DFT results

cubic PdAlSn (F-43m) by r2SCAN+D3(BJ)-ATM -> conventional cell volume (Z = 4) 231.3 Å³
tetragonal TaVIr6Al4 (I4/mmm) by LDA -> unit cell volume (24 atoms) 325.0 Å³
La2Sb (P4/nmm) by HSE -> volume of the conventional unit cell (6 atoms) 199.7 Å³
tetragonal Hf2Zr2O (P4/mmm) by LAK -> volume of the unit cell 96.50 Å³, number of formula units Z 1